DFT-r2SCAN run on Cu₃N (tricopper nitride) (space group Pm3̄m) finished: unit cell volume = 54.35 Å³, number of formula units Z = 1, volume per atom = 13.59 Å³
DFT-r2SCAN run on Na₂Ta₄O₁₁ (space group R3̄c) finished: volume of the conventional unit cell (hexagonal axes, Z = 6) = 1226 Å³, volume per atom = 12.02 Å³
MEAM (force field) run on Nb₄C₃ (space group R3m) finished: volume of the unit cell (hexagonal axes, 21 atoms) = 271.7 Å³, volume per atom = 12.94 Å³
DFT-r2SCAN run on RbBa₃Pt₈ (space group R3m) finished: cell volume V (hexagonal axes, 36 atoms) = 758.5 Å³
DFT-PBEsol run on Al₄SbP₃ (space group P4̄3m) finished: cell volume = 179.6 Å³, number of formula units Z = 1
DFT-r2SCAN run on AcNbO₄ (space group I4₁/a) finished: cell volume V = 367.4 Å³, number of formula units Z = 4
DFT-PBEsol run on Pd4SiGe (space group Imma) finished: conventional cell volume = 353.7 Å³, number of formula units Z = 4
DFT-PBE run on Sc₅Sn₃ (space group P6₃/mcm) finished: cell volume (Z = 2) = 377.3 Å³, volume per atom = 23.58 Å³